With r²SCAN, quasi-harmonic to first order, at constant pressure, we obtain for AgLaO2 in R-3m a CP (r²SCAN, T = 300 K) of 86.4 J/(mol K).